{"compound": "AcRa2SbO6", "space_group": "R-3", "method": "DFT (r2SCAN)", "density [g/cm³]": 8.58, "energy above competing phases [meV/atom]": -70, "cohesive energy [eV/atom]": 5.34}